CuHg2AlS4 in I-4 by a photodiode's simulation (drift-diffusion, with HSE06's gap and carriers and r2SCAN's spectrum) (remark: for evenly absorbed light, since the calculation absorbs none) → photodiode bandwidth 4.26 GHz, saturation current density 1632.1 A/cm²
In2Sn3S7 in P21/m by a photodiode's simulation (drift-diffusion, with HSE06's gap and AMSET on r2SCAN's bands) → photodiode bandwidth 0.77 GHz, bandwidth-efficiency product 0.77 GHz, saturation current density 151.6 A/cm², quantum efficiency at 355 nm 100 %